Computed values

compound	symmetry	method	remark	direct-transition absorption onset at α = 1 × 10⁴ cm⁻¹ [eV]	calculated absorption onset energy minus bandgap [eV]	direct-transition absorption onset at α = 10 × 10⁴ cm⁻¹ [eV]	direct optical absorption coefficient α at λ = 589 nm [per μm]	photovoltaic efficiency limit of a 0.5 μm film from direct optical transitions [%]
ThB₂O₅	C2/c	r2SCAN shifted to the HSE06 gap	-	7.06	0.12	7.18	0.00	0.0
VOF2	C2	r2SCAN+U shifted to the HSE06 gap	-	3.60	0.65	3.77	0.00	2.0
Pb₂Mn₃H₂P₄O₁₆	P2₁/c	r2SCAN+U shifted to the HSE06 gap	-	4.85	0.09	6.26	0.00	0.0
C40H24N6O8Zn2	P-1	r2SCAN+rVV10 shifted to the HSE06 gap	-	3.69	0.11	3.74	0.00	0.6
AuLiRb₂H₄	Fddd	r2SCAN shifted to the HSE06 gap	-	3.27	0.33	3.85	0.00	2.2
lead fluoroberyllate	I4₁/amd	r2SCAN shifted to the HSE06 gap	-	7.25	0.18	7.25	0.00	0.0
C₁₀H₂₂MnN₄O₁₆P₄	P1̄	r2SCAN+U+rVV10 shifted to the HSE06 gap	-	5.91	1.15	6.07	0.00	0.0
yttrium trifluoride	P6₃cm	r2SCAN shifted to the HSE06 gap	-	10.21	0.13	10.47	0.00	0.0
ScCmCl₆	C2	r2SCAN+rVV10 shifted to the HSE06 gap	-	5.23	0.25	5.52	0.00	0.0
SnPbCl₄	P2₁/c	r2SCAN+rVV10 shifted to the HSE06 gap	-	3.46	0.08	3.93	0.00	1.4
C₇H₅MnNO₅	P2₁/c	r2SCAN+rVV10 shifted to the HSE06 gap	-	3.31	0.00	5.00	0.00	2.2
Dion–Jacobson Nb₄Ca₂NaRbO₁₃	-	r2SCAN shifted to the HSE06 gap	-	4.06	1.05	4.67	0.00	0.0
Ba2Ge5N8	Pmn21	r2SCAN shifted to the HSE06 gap	-	3.81	0.41	4.75	0.00	0.8
C4H5N3O5	Cmc21	r2SCAN+rVV10 shifted to the HSE06 gap	-	4.20	0.49	4.29	0.00	0.0
PtSO4	I222	r2SCAN+rVV10 shifted to the HSE06 gap	-	3.83	0.24	4.28	0.00	0.2
Nd₂PrK₃S₆	C2/m	r2SCAN+rVV10 shifted to the HSE06 gap	4f levels left out	3.59	0.46	3.69	0.00	0.8
ZnYKBr₆	P3̄1c	r2SCAN+rVV10 shifted to the HSE06 gap	-	4.80	0.03	5.08	0.00	0.0
C₁₈H₂₈Cl₄N₄O₁₀S₂Zn	P1̄	r2SCAN+rVV10 shifted to the HSE06 gap	-	4.42	0.00	4.42	0.00	0.0
Ta₂RaRb₂O₇	I4/mmm	r2SCAN shifted to the HSE06 gap	-	4.68	1.18	4.77	0.00	0.1
RhBiSr₃O₆	R3̄c	r2SCAN shifted to the HSE06 gap + SOC	-	2.76	0.03	2.96	0.00	7.6
Sc₂GeO₅	C2/c	r2SCAN shifted to the HSE06 gap	-	6.19	0.08	6.48	0.00	0.0
thorium nitride iodide	P4/nmm	r2SCAN+rVV10 shifted to the HSE06 gap	-	4.35	0.64	4.63	0.00	0.0
CeTlF₅	Immm	r2SCAN shifted to the HSE06 gap	-	3.43	0.26	4.06	0.00	1.5
alpha-quartz beryllium fluoride	-	r2SCAN shifted to the HSE06 gap	-	11.44	0.53	11.75	0.00	0.0
CaNiC₂O₆	R3̄	r2SCAN+U shifted to the HSE06 gap	-	5.71	0.45	5.87	0.00	0.0
RbAs4O6At	P6/mmm	r2SCAN+rVV10 shifted to the HSE06 gap	-	3.76	0.49	3.81	0.00	0.3
TlTbIn2Cl6	R3	r2SCAN+rVV10 shifted to the HSE06 gap	4f levels left out	3.89	0.12	3.94	0.00	0.1
K2MgCl3F	Immm	r2SCAN shifted to the HSE06 gap	-	6.97	0.32	7.63	0.00	0.0
Li4PuO5	I4/m	r2SCAN shifted to the HSE06 gap	-	2.94	0.13	4.32	0.00	2.9
Zn₃SrBa₂F₁₂	R3̄m	r2SCAN shifted to the HSE06 gap	-	8.26	1.26	8.82	0.00	0.0
SrNpBr6	C2/m	r2SCAN+rVV10 shifted to the HSE06 gap	-	3.09	0.19	3.63	0.00	3.0
C₁₆H₂₀O	P1̄	r2SCAN+rVV10 shifted to the HSE06 gap	-	5.28	0.02	5.48	0.00	0.0